1. orthorhombic NbTaO₅ (Pnma): r2SCAN meta-GGA peak center of the strongest Raman line 712 cm^-1, percentage of the total Raman spectral area in the strongest line 15, differential Raman cross section per unit volume of the strongest line 160 ×10⁻⁹ per cm per sr, summed Raman efficiency ΣS_i (all peaks) 1100 ×10⁻⁹ per cm per sr, mean ε_∞ 4.04
2. cubic CsClO4 (F-43m): r2SCAN meta-GGA peak center of the strongest Raman line 941 cm^-1, percentage of the total Raman spectral area in the strongest line 59, differential Raman cross section per unit volume of the strongest line 77 ×10⁻⁹ per cm per sr, summed Raman efficiency ΣS_i (all peaks) 130 ×10⁻⁹ per cm per sr, mean ε_∞ 2.11
3. SrCuSF (P4/nmm): r2SCAN meta-GGA peak center of the strongest Raman line 93 cm^-1, percentage of the total Raman spectral area in the strongest line 47, differential Raman cross section per unit volume of the strongest line 600 ×10⁻⁹ per cm per sr, summed Raman efficiency ΣS_i (all peaks) 1300 ×10⁻⁹ per cm per sr, mean ε_∞ 4.89
4. rhombohedral SbSiSe₃ (R3̄): r2SCAN+rVV10 and r2SCAN peak center of the strongest Raman line 149 cm^-1, percentage of the total Raman spectral area in the strongest line 42, differential Raman cross section per unit volume of the strongest line 11000 ×10⁻⁹ per cm per sr, summed Raman efficiency ΣS_i (all peaks) 26000 ×10⁻⁹ per cm per sr, mean ε_∞ 11.09
5. 14H-SiC (P3m1): r2SCAN meta-GGA peak center of the strongest Raman line 791 cm^-1, percentage of the total Raman spectral area in the strongest line 32, differential Raman cross section per unit volume of the strongest line 47 ×10⁻⁹ per cm per sr, summed Raman efficiency ΣS_i (all peaks) 150 ×10⁻⁹ per cm per sr, mean ε_∞ 6.60; vs measured: SiC (phase not stated): electronic permittivity 6.7 (table mostly at 300 K)
6. Au2GeS3 (Cmc21): r2SCAN+rVV10 and r2SCAN peak center of the strongest Raman line 300 cm^-1, percentage of the total Raman spectral area in the strongest line 22, differential Raman cross section per unit volume of the strongest line 1700 ×10⁻⁹ per cm per sr, summed Raman efficiency ΣS_i (all peaks) 7800 ×10⁻⁹ per cm per sr, mean ε_∞ 6.79
7. monoclinic Ga₂Ag₂Te₃S (C2): r2SCAN+rVV10 and r2SCAN peak center of the strongest Raman line 175 cm^-1, percentage of the total Raman spectral area in the strongest line 31, differential Raman cross section per unit volume of the strongest line 5100 ×10⁻⁹ per cm per sr, summed Raman efficiency ΣS_i (all peaks) 16000 ×10⁻⁹ per cm per sr, mean ε_∞ 8.99
8. tetragonal Ti₂CaSrN₄ (P4mm): r2SCAN meta-GGA peak center of the strongest Raman line 836 cm^-1, percentage of the total Raman spectral area in the strongest line 24, differential Raman cross section per unit volume of the strongest line 1200 ×10⁻⁹ per cm per sr, summed Raman efficiency ΣS_i (all peaks) 5200 ×10⁻⁹ per cm per sr, mean ε_∞ 7.36
9. orthorhombic VLaCa₂N₄ (Pmn2₁): r2SCAN meta-GGA peak center of the strongest Raman line 408 cm^-1, percentage of the total Raman spectral area in the strongest line 16, differential Raman cross section per unit volume of the strongest line 360 ×10⁻⁹ per cm per sr, summed Raman efficiency ΣS_i (all peaks) 2200 ×10⁻⁹ per cm per sr, mean ε_∞ 5.81
10. tetragonal Sr₂SeO₅ (I4mm): r2SCAN meta-GGA peak center of the strongest Raman line 690 cm^-1, percentage of the total Raman spectral area in the strongest line 27, differential Raman cross section per unit volume of the strongest line 110 ×10⁻⁹ per cm per sr, summed Raman efficiency ΣS_i (all peaks) 410 ×10⁻⁹ per cm per sr, mean ε_∞ 3.11